{"compound": "MgRuAs", "space_group": "P-62m", "method": "PBEsol+DMFT", "Sommerfeld coefficient [mJ/(mol K²)]": 2.586}